## tetragonal AgCuAl₂Te₄ in I4̄, #82
a search for surface states (r²SCAN) results
remark: may differ on a face or cut of like energy
calculated surface electronic gap from a semilocal exchange-correlation functional: 1.56 eV